Computed values

We ran r2SCAN+rVV10 on triclinic C9H12N2O7S (P-1) and found that its nearest neighbours (H–O) is 0.99 Å, its nearest neighbours (H–N) is 1.01 Å, its nearest neighbours (C–H) is 1.08 Å, its nearest neighbours (C–O) is 1.23 Å, its nearest neighbours (C–C) is 1.38 Å and its nearest neighbours (O–S) is 1.46 Å.
When hexagonal BaGdSi4N7 (P63mc) is calculated with r2SCAN, the nearest neighbours (Si–N) is 1.70 Å, the nearest neighbours (Gd–N) is 2.35 Å and the nearest neighbours (Ba–N) is 3.00 Å.